DFT results

Task: estimate the optB86b-vdW result for BaSrGa₂Al₂ (#99).
Answer: average DOS within approximately ±0.4 eV of the Fermi level 0.360 states/eV per atom

Q: What does r2SCAN meta-GGA give for a defect pair of a N-for-O substitution and a B-for-Si substitution (N_O–B_Si) in α-quartz silica?
A: The transition level ε(+1/0) measured from the VBM is 1.66 eV, the acceptor ionization energy (0/-1) is 2.32 eV and the transition level ε(-1/-2) measured from the VBM is 4.88 eV.

Task: estimate the r2SCAN+U result for MgNiO₃ (#148).
Answer: average Bader volume of Mg 4.6 Å3, average Bader volume of Ni 6.7 Å3 and average Bader volume of O 11.7 Å3

Q: What does r2SCAN meta-GGA give for Sc₄AsPS₂ (#10)?
A: The average Bader volume of Sc is 10.8 Å3, the average Bader volume of As is 28.3 Å3, the average Bader volume of P is 27.0 Å3 and the average Bader volume of S is 25.7 Å3.

Q: What does r2SCAN with spin–orbit coupling give for alpha-titanium nitride bromide (remark: The undoped crystal's own electrons and holes change the coefficient by 10 μV/K or more up to 10¹⁸ per cm³ at 900 K, and the second set's often at heavier doping and lower temperature too. Those values hang on the gap, and on giving electrons and holes the same relaxation time. r2SCAN usually makes a gap too narrow. HSE06 gives these bands a gap of 1.61 eV)?
A: The undoped electrical conductivity over relaxation time at 600 K is 0.0015 ×10¹⁸ per Ω m s and the undoped electrical conductivity over relaxation time at 900 K is 0.040 ×10¹⁸ per Ω m s.

Q: What does GGA-PBEsol give for B19 VPt (#51) (+3% uniaxial strain along [001])?
A: The calculated energy gap is 0.00 eV.

Task: estimate the r2SCAN+rVV10 result for LuSc₂Co₃C₆ (#5).
Answer: average DOS within approximately ±0.4 eV of the Fermi level 0.398 states/eV per atom and enthalpy of mixing ΔH_mix from the Amm2 end members ScCoC₂ and LuCoC₂ 6.631 meV atom⁻¹

Task: estimate the HSE06 hybrid DFT result for KCuSe (#63).
Answer: calculated energy gap 2.53 eV